Formula & Symmetry & Theory & Unit cell volume (9 atoms) [Å³] & Volume per atom [Å³] \\
\hline
ScRhGe & P-62m & DFT-r2SCAN & 147.5 & 16.39 \\